DFT results

- K₃TlU₂Te₆ (space group C2/m): HSE06 calculated bandgap 1.11 eV
- Y₃Ru₂Au (space group P4/mmm), +1.5% [100] uniaxial strain: HSE06 calculated bandgap 0.00 eV
- La₂Pd₄Ge₃As (space group P4mm): r2SCAN calculated bandgap 0.00 eV
- Li₈ReO₆ (space group R-3): HSE06 calculated bandgap 3.18 eV
- Ag₂CrO₂ (space group P-3m1): PBEsol+DMFT calculated bandgap 0.00 eV
- C₃₄H₂₂F₄ (space group P-1): HSE06 calculated bandgap 2.74 eV
- SrPdAl₃ (space group I4mm): HSE06 calculated bandgap 0.00 eV
- K2PbSnBr6 (space group R3): r2SCAN+rVV10 calculated bandgap 2.30 eV